Calculations on SnPdSr in C2/m with r2SCAN meta-GGA yield a unit cell volume of 320.4 Å³ and a number of formula units Z of 4.
With DFT-LDA, we obtain for niobium dioxide (NbO2) in Fddd a unit cell volume (Z = 8) of 273.7 Å³ and a volume per atom of 11.40 Å³.